BeCu2GeS4 (C2) by DFT (LDA) -> unit cell volume (16 atoms) 262.7 Å³, volume per atom 16.42 Å³